Computed values

FeOBr (Pmmn) by r2SCAN+U+rVV10 -> cell volume V 108.2 Å³, number of atoms in the cell 6
MgPdSn2 (P21/m, No. 11) by DFT-r2SCAN -> unit cell volume 172.6 Å³, number of formula units Z 2
ordered In0.25Ga0.5Al0.25P (Pm, No. 6) by MACE-MPA-0 (machine-learned potential) -> unit cell volume 178.5 Å³, number of atoms in the cell 8
ScLaYAg (P4mm, No. 99) by PET-OMat-S (machine-learned potential) -> unit cell volume (4 atoms) 109.4 Å³
RbK5Cr2O7 (Pc, No. 7) by PBE+U -> unit cell volume (Z = 2) 590.4 Å³
Ba2Ag2SO3 (Fmmm) by DFT-HSE06 -> unit cell volume 618.4 Å³, number of atoms in the cell 32
Fe3Pt2Ni3 (P4mm, No. 99) by EAM (force field) -> volume of the unit cell (Z = 1) 93.16 Å³
Pd6Ag3Sb (P21/m, No. 11) by DFT-r2SCAN -> cell volume V 325.2 Å³, number of formula units Z 2, volume per atom 16.26 Å³
ordered Sn0.5Ge0.5 (P63/mmc, No. 194) by SevenNet-0 (machine-learned potential) -> volume of the conventional unit cell (4 atoms) 101.7 Å³
hexagonal La2O3 (P-3m1) by DFT-PBEsol -> volume of the unit cell (5 atoms) 80.03 Å³, volume per atom 16.01 Å³
Pd5AuAs2 (Immm, No. 71) by DFT-r2SCAN -> unit cell volume 264.0 Å³, number of atoms in the cell 16
WRe4Al (F-43m) by DFT-HSE06 -> volume of the unit cell 374.4 Å³, number of atoms in the cell 24, volume per atom 15.60 Å³
Nb4Rh4SbP3 (P-43m) by SOGGA -> unit cell volume 202.6 Å³, number of atoms in the cell 12, volume per atom 16.88 Å³
Cr2AlB2 MAB phase by DFT-r2SCAN -> cell volume V (10 atoms) 93.90 Å³
Zn7S4Se3 (R3m, No. 160) by Stillinger-Weber (force field) -> unit cell volume (hexagonal axes) 887.6 Å³, number of formula units Z 3
Y2Sc2AlN5 (Immm, No. 71) by DFT-PBEsol -> unit cell volume (20 atoms) 241.3 Å³